[PBEsol] Cd2 Mg2 S3 Te1 [R3m]: conventional cell volume (hexagonal axes) = 626.6 Å³, number of formula units Z = 3